Computed values

HSE06 run on epsilon-Co₃N (remark: doubtful) finished: unit cell volume = 89.17 Å³, number of formula units Z = 2, volume per atom = 11.15 Å³
PBE run on Zn2TeSe (space group P-4m2) finished: unit cell volume = 106.0 Å³, number of formula units Z = 1
LDA run on YSc₄InN₆ (space group Pmmm) finished: unit cell volume = 140.0 Å³, number of atoms in the cell = 12
bond-order (force field) run on Cd3SeTe2 (space group Cc) finished: unit cell volume (24 atoms) = 761.6 Å³
rev-vdW-DF2 run on tetradymite-type Sb₂SeTe₂ finished: unit cell volume (hexagonal axes, 15 atoms) = 463.3 Å³, volume per atom = 30.89 Å³
PBE run on KTiS₂ (space group R3̄m) finished: unit cell volume (hexagonal axes) = 253.9 Å³, number of atoms in the cell = 12
PBEsol run on MnPd₄Ni (space group P1̄) finished: unit cell volume (Z = 1) = 82.34 Å³
PBEsol run on ZrRu2Sn (space group Fm-3m) finished: unit cell volume (16 atoms) = 261.7 Å³, volume per atom = 16.36 Å³
PBEsol run on Ti₂WGe₂ (space group P4/mbm) finished: unit cell volume (10 atoms) = 151.8 Å³
r2SCAN run on Ti₅Cd₂ (space group C2/m) finished: unit cell volume = 250.7 Å³, number of atoms in the cell = 14, volume per atom = 17.91 Å³
PBEsol run on B2 RhAl (space group Pm-3m) finished: unit cell volume = 26.25 Å³, number of formula units Z = 1, volume per atom = 13.12 Å³
r2SCAN run on CrFeCo₄Al₂ (space group R3̄m) finished: unit cell volume (hexagonal axes) = 271.8 Å³, number of atoms in the cell = 24, volume per atom = 11.32 Å³